First-principles data

Compound & Symmetry & Theory & Result \\
\hline
MgRbCsSe2 & I-4m2 & r2SCAN+rVV10 & absorption edge at α = 10 μm⁻¹ 2.770 eV; reflectance R at λ = 589 nm 17.39 %; 589 nm refractive index 2.427; extinction coefficient at 589 nm 0.094; 193 nm refractive index 1.410; extinction coefficient at 193 nm 1.162 \\
IrCo3Ti4P4 & P-43m & r²SCAN & absorption edge at α = 10 μm⁻¹ 2.209 eV; reflectance R at λ = 589 nm 49.02 %; 589 nm refractive index 5.660; 193 nm refractive index 2.024; extinction coefficient at 193 nm 2.083 \\